Simulation summary

1. Ti2ZnN (space group #166), N 1s XPS peak: DFT-HSE06 binding energy from the Fermi level 397.19 eV